Calculated properties

RbUAuTe$_{3}$ (Cmcm, orthorhombic) by HISS (remark: other calculations of this phase find no net moment) -> magnetic moment 2.00 μB/formula unit
Cs2Cl (P-3m1) by vdW-DF3-opt2 -> magnetic moment 0.00 μB/formula unit
gillespite I (BaFeSi$_{4}$O$_{10}$) by vdW-DF3-opt2 (remark: in its own antiferromagnetic order) -> magnetic moment 0.00 μB/formula unit
La$_{4}$CdPb (P$\bar{6}$m2, hexagonal) by r2SCAN -> magnetic moment 1.9 μB/formula unit
Tl2NiF5 (Cmcm) by PBE+U -> magnetic moment 0.00 μB/formula unit
MnZnAl$_{2}$ (I$\bar{4}$m2, tetragonal) by r2SCAN -> magnetic moment 0.00 μB/formula unit
UZr5C6 (C2/m) by r2SCAN -> magnetic moment 0.00 μB/formula unit
Mo$_{5}$Si$_{2}$ (P$\bar{1}$, triclinic) by r2SCAN -> magnetic moment 0.00 μB/formula unit
Ar2NaSbF6 (Fm-3m) by PBE -> magnetic moment 0.00 μB/formula unit
Mn$_{2}$CoZn (P4mm, tetragonal) by r2SCAN -> magnetic moment 6.50 μB/formula unit
PrTiO$_{3}$ (Pnma, orthorhombic) by r2SCAN (remark: 4f moments left out; the magnetic order is undecided) -> magnetic moment 0.00 μB/formula unit
Be$_{4}$Po$_{3}$Se (Pmn2$_{1}$, orthorhombic) by HSE06+D3 -> magnetic moment 0.00 μB/formula unit